Computed values

Sc2Na2Sb2O (No. 139)
functional: r²SCAN
volume: 22.5 Å³/atom

SnPd2U (No. 62)
functional: r²SCAN
volume: 20.3 Å³/atom

AgCu2Sr3As3 (No. 155)
functional: HSE06
volume: 23.7 Å³/atom

Zr4SrSe8 (No. 166)
functional: r²SCAN+rVV10
volume: 27.7 Å³/atom

Cu2AgFrTeSe (No. 8), 1:1 superlattice
functional: PET-MAD-S 1.6+D3(BJ) (machine-learned potential)
remark: doubtful: it relaxed to a cell whose proportions differ from the given one's by over 8%
volume: 32.8 Å³/atom

Al3B3P4As2 (No. 156)
functional: LDA
volume: 16.2 Å³/atom

Al2Ga5As4P3 (No. 160)
functional: PET-OMAD-S (machine-learned potential)
volume: 21.6 Å³/atom

LiCaPt2Si2 (P-3m1)
functional: r²SCAN
volume: 17.2 Å³/atom

Rh5RbS8 (No. 12)
functional: r²SCAN
volume: 18.9 Å³/atom

CuNi5Fe2 (No. 123)
functional: r²SCAN
volume: 11.0 Å³/atom

Zn2Cu2Ca (No. 139)
functional: PET-OMat-S (machine-learned potential)
volume: 17.9 Å³/atom

LuY3La2O9 (No. 156), ε_[0001] = -3.6%, uniaxial
functional: SevenNet-0 (machine-learned potential)
volume: 14.3 Å³/atom

Zr4ON (C2/c)
functional: r²SCAN
volume: 16.1 Å³/atom

ZnRu2Sc8 (No. 44)
functional: r²SCAN
volume: 20.5 Å³/atom

AgCo4Sc5 (No. 123), spin-paired calculation
functional: r²SCAN
volume: 15.9 Å³/atom

ordered Sn0.5Ge1.5Pb3 (No. 119), -3% (001) biaxial strain
functional: PBEsol
volume: 34.0 Å³/atom